According to PET-MAD-S 1.6+D3(BJ) (machine-learned potential), Mo2S3Se (space group #156) has a cell volume of 110.4 Å³ and a number of formula units Z of 1.